{"formula": "Rh2BaAsP", "sg": "#107", "xc": "r2SCAN", "interband part of Im ε(ω) at a photon energy of 0.5 eV": 26, "interband part of Im ε(ω) at a photon energy of 0.75 eV": 15, "interband part of Im ε(ω) at a photon energy of 1 eV": 17, "interband part of Im ε(ω) at a photon energy of 1.25 eV": 17, "interband part of Im ε(ω) at a photon energy of 1.5 eV": 13, "interband part of Im ε(ω) at a photon energy of 2 eV": 8.7}
{"formula": "MoCrIr2", "sg": "P4/mmm", "xc": "r2SCAN", "interband part of Im ε(ω) at a photon energy of 0.5 eV": 77, "interband part of Im ε(ω) at a photon energy of 0.75 eV": 58, "interband part of Im ε(ω) at a photon energy of 1 eV": 44, "interband part of Im ε(ω) at a photon energy of 1.25 eV": 38, "interband part of Im ε(ω) at a photon energy of 1.5 eV": 37, "interband part of Im ε(ω) at a photon energy of 2 eV": 36}
{"formula": "ScRh2B2", "sg": "I4/mmm", "xc": "r2SCAN", "interband part of Im ε(ω) at a photon energy of 0.5 eV": 30, "interband part of Im ε(ω) at a photon energy of 0.75 eV": 30, "interband part of Im ε(ω) at a photon energy of 1 eV": 25, "interband part of Im ε(ω) at a photon energy of 1.25 eV": 14, "interband part of Im ε(ω) at a photon energy of 1.5 eV": 19, "interband part of Im ε(ω) at a photon energy of 2 eV": 23}
{"formula": "AlPtRuFe", "sg": "#216", "xc": "r2SCAN", "interband part of Im ε(ω) at a photon energy of 3 eV": 18, "interband part of Im ε(ω) at a photon energy of 5 eV": 7.6}
{"formula": "LaIrGa", "sg": "P63/mmc", "xc": "r2SCAN", "interband part of Im ε(ω) at a photon energy of 0.5 eV": 56, "interband part of Im ε(ω) at a photon energy of 0.75 eV": 33, "interband part of Im ε(ω) at a photon energy of 1 eV": 33, "interband part of Im ε(ω) at a photon energy of 1.25 eV": 25, "interband part of Im ε(ω) at a photon energy of 1.5 eV": 21, "interband part of Im ε(ω) at a photon energy of 2 eV": 18}
{"formula": "Ga9PdSc2", "sg": "#123", "xc": "r2SCAN", "interband part of Im ε(ω) at a photon energy of 0.5 eV": 80, "interband part of Im ε(ω) at a photon energy of 0.75 eV": 71, "interband part of Im ε(ω) at a photon energy of 1 eV": 72, "interband part of Im ε(ω) at a photon energy of 1.25 eV": 57, "interband part of Im ε(ω) at a photon energy of 1.5 eV": 49, "interband part of Im ε(ω) at a photon energy of 2 eV": 36}
{"formula": "AlNbNi2", "sg": "#194", "xc": "r2SCAN", "interband part of Im ε(ω) at a photon energy of 3 eV": 23, "interband part of Im ε(ω) at a photon energy of 5 eV": 9.3}
{"formula": "Sc2ZrCu9", "sg": "R-3m", "xc": "r2SCAN", "interband part of Im ε(ω) at a photon energy of 0.5 eV": 103, "interband part of Im ε(ω) at a photon energy of 0.75 eV": 63, "interband part of Im ε(ω) at a photon energy of 1 eV": 46, "interband part of Im ε(ω) at a photon energy of 1.25 eV": 29, "interband part of Im ε(ω) at a photon energy of 1.5 eV": 21, "interband part of Im ε(ω) at a photon energy of 2 eV": 14}
{"formula": "Au11BaSi", "sg": "#12", "xc": "r2SCAN", "interband part of Im ε(ω) at a photon energy of 0.5 eV": 98, "interband part of Im ε(ω) at a photon energy of 0.75 eV": 68, "interband part of Im ε(ω) at a photon energy of 1 eV": 49, "interband part of Im ε(ω) at a photon energy of 1.25 eV": 35, "interband part of Im ε(ω) at a photon energy of 1.5 eV": 24, "interband part of Im ε(ω) at a photon energy of 2 eV": 14}
{"formula": "IrRuMn2", "sg": "#123", "xc": "r2SCAN", "interband part of Im ε(ω) at a photon energy of 0.5 eV": 37, "interband part of Im ε(ω) at a photon energy of 0.75 eV": 36, "interband part of Im ε(ω) at a photon energy of 1 eV": 32, "interband part of Im ε(ω) at a photon energy of 1.25 eV": 29, "interband part of Im ε(ω) at a photon energy of 1.5 eV": 36, "interband part of Im ε(ω) at a photon energy of 2 eV": 41}
{"formula": "VMoNi2", "sg": "P4/mmm", "xc": "r2SCAN", "interband part of Im ε(ω) at a photon energy of 3 eV": 24, "interband part of Im ε(ω) at a photon energy of 5 eV": 11}
{"formula": "AuPd2Fe", "sg": "#123", "xc": "r2SCAN", "interband part of Im ε(ω) at a photon energy of 3 eV": 12, "interband part of Im ε(ω) at a photon energy of 5 eV": 5.1}
{"formula": "SnInPt2Sr", "sg": "#129", "xc": "r2SCAN", "interband part of Im ε(ω) at a photon energy of 3 eV": 7.2, "interband part of Im ε(ω) at a photon energy of 5 eV": 5.9}
{"formula": "PdCuGa5", "sg": "C2/c", "xc": "r2SCAN", "interband part of Im ε(ω) at a photon energy of 0.5 eV": 131, "interband part of Im ε(ω) at a photon energy of 0.75 eV": 83, "interband part of Im ε(ω) at a photon energy of 1 eV": 64, "interband part of Im ε(ω) at a photon energy of 1.25 eV": 61, "interband part of Im ε(ω) at a photon energy of 1.5 eV": 52, "interband part of Im ε(ω) at a photon energy of 2 eV": 33}
{"formula": "Ta2CAs", "sg": "R3m", "xc": "r2SCAN", "interband part of Im ε(ω) at a photon energy of 0.5 eV": 25, "interband part of Im ε(ω) at a photon energy of 0.75 eV": 22, "interband part of Im ε(ω) at a photon energy of 1 eV": 20, "interband part of Im ε(ω) at a photon energy of 1.25 eV": 19, "interband part of Im ε(ω) at a photon energy of 1.5 eV": 21, "interband part of Im ε(ω) at a photon energy of 2 eV": 15}
{"formula": "Ga7PtLa2", "sg": "#115", "xc": "r2SCAN", "interband part of Im ε(ω) at a photon energy of 0.5 eV": 75, "interband part of Im ε(ω) at a photon energy of 0.75 eV": 52, "interband part of Im ε(ω) at a photon energy of 1 eV": 46, "interband part of Im ε(ω) at a photon energy of 1.25 eV": 38, "interband part of Im ε(ω) at a photon energy of 1.5 eV": 33, "interband part of Im ε(ω) at a photon energy of 2 eV": 29}